Calculated properties

Crystal & Space group & System & Method & γ$_{avg}$ [J/m^2] & Directionally averaged mean tensile surface stress f [N/m] \\
\hline
Y5Si3 & P63/mcm & (10-10) surface, ending in Y over Y and Si and, on the other side, ending in YSi over Y & DFT-r2SCAN & 1.39 & 0.9 \\